DFT results

Q: What does r2SCAN+rVV10 shifted to the HSE06 gap give for triclinic C$_5$H$_{11}$N$_{13}$O$_7$ (space group P$\bar{1}$, No. 2)?
A: The real part of the refractive index at 589 nm with the electric field 18° off the a axis is 1.47, the n (λ = 589 nm, E at 18° to c) is 1.90 and the refractive index at 589 nm for light polarized at 30° to b is 2.00.